DFT results

According to r²SCAN, an oxygen divacancy (V(O)–V(O)) in α-quartz silicon dioxide (P3_221) (remark: v_O–v_O(+4) may not be converged) has a metastable transition level (+4/+3) above E_v of 2.40 eV. According to r²SCAN, the Ca-Mg pair (Ca(Hf)–Mg(Hf)) in monoclinic hafnia (remark: the host may rearrange around Ca_Hf–Mg_Hf(0)) has a metastable acceptor level (0/−1) above E_v of 0.47 eV. According to HSE, the C-Si pair (C(B)–Si(B)) in boron nitride (BN) (F-43m) has a metastable double donor level (+2/+1) above E_v of 4.10 eV, a metastable double donor level (+2/+1) below E_c of 1.69 eV, a metastable donor level (+1/0) above E_v of 3.43 eV and a metastable donor level (+1/0) below E_c of 2.37 eV. At the PBE0 level, an O antisite on the N site (O(N)) in disilicon dinitride oxide (Si2N2O) (Cmc2_1) shows a metastable donor level (+1/0) above E_v of 5.06 eV, a metastable acceptor level (0/−1) above E_v of 4.84 eV and a metastable double acceptor level (−1/−2) above E_v of 6.78 eV. At the r²SCAN level, the P-Ga pair (P(N)–Ga(i)) in wurtzite gallium(III) nitride (P6_3mc) shows a metastable triple donor level (+3/+2) above E_v of 1.45 eV and a metastable double donor level (+2/+1) above E_v of 1.33 eV. According to HSE, La on Hf's site next to P on Si's site in HfSiO4 (I41/amd) (remark: La_Hf–P_Si(-4) has rearranged away from the named sites; some electrons of La_Hf–P_Si(-4) may be the host's own; La_Hf–P_Si(-4) may not be converged) has a metastable transition level (−3/−4) above E_v of 6.19 eV and a metastable transition level (−3/−4) below E_c of 1.05 eV. According to r²SCAN, the Mg-Mg pair (Mg(Ti)–Mg(Ti)) in anatase (titania) (remark: the host may rearrange around Mg_Ti–Mg_Ti(-1)) has a metastable double acceptor level (−1/−2) above E_v of 1.08 eV. At the PBE0 level, a N dopant on an O site (N(O)) in hexagonal lanthana (P-3m1) (remark: the host may rearrange around N_O(+2); N_O(+3) may not be converged) shows a metastable triple donor level (+3/+2) above E_v of 1.98 eV.